Computed values

silver metavanadate (Cm, monoclinic) by DFT-PBEsol -> unit cell volume 178.0 Å³, number of atoms in the cell 10, volume per atom 17.80 Å³
TiTaNbC3 (titanium tantalum niobium carbide) (P-3m1, trigonal) by BLYP -> unit-cell volume (Z = 2) 136.1 Å³, volume per atom 11.34 Å³
VPtNi intermetallic (Pmmm, orthorhombic) by MACE-MPA-0 (machine-learned potential) -> conventional cell volume 79.11 Å³, number of formula units Z 2, volume per atom 13.18 Å³
TlGaSSe (P-6m2, hexagonal) by DFT (LDA) -> unit cell volume 197.2 Å³, number of formula units Z 2
Lu3ScSb4 (Pm-3m) by DFT (LDA) -> unit cell volume 202.9 Å³, number of formula units Z 1
Co2AlSiGe2 (P-4m2, tetragonal) by PET-OMat-S (machine-learned potential) -> unit cell volume (6 atoms) 86.78 Å³, volume per atom 14.46 Å³
CrRu2Be intermetallic (Fm-3m, cubic) by MACE-MPA-0 (machine-learned potential) -> volume of the unit cell (16 atoms) 188.6 Å³, volume per atom 11.79 Å³
CuSiP2 (I-42d, tetragonal) by PET-MAD-S 1.6 (machine-learned potential) -> unit cell volume (16 atoms) 282.8 Å³
Zr3CuN (zirconium copper nitride) (Cmcm, orthorhombic) by DFT-r2SCAN -> cell volume 331.2 Å³, number of formula units Z 4, volume per atom 16.56 Å³
Sr4Zn3F14 (strontium zinc fluoride) (P-62m, hexagonal) by DFT-r2SCAN -> unit cell volume 281.8 Å³, number of formula units Z 1, volume per atom 13.42 Å³
Cs3RbI4 (Pm-3m) by DFT-PBEsol -> unit cell volume (8 atoms) 434.5 Å³
zinc-blende beryllium selenide (F-43m, cubic) by DFT-PBEsol -> volume of the unit cell 134.5 Å³, number of formula units Z 4
TiVB2 (titanium vanadium boride) (P2_1/c, monoclinic) by DFT-r2SCAN -> unit cell volume (Z = 4) 156.6 Å³
Sc6P3TeSe2 (C2/m, monoclinic) by DFT-PBEsol -> unit-cell volume 471.7 Å³, number of atoms in the cell 24
BaMg6Zn4 intermetallic (P-6m2, hexagonal) by DFT-HSE06 -> conventional cell volume 247.2 Å³, number of atoms in the cell 11
NbBPb2 (R3m) by PET-OMat-S (machine-learned potential) (remark: doubtful: it relaxed to a cell whose proportions differ from the given one's by over 8%) -> volume of the conventional unit cell (hexagonal axes, 12 atoms) 292.6 Å³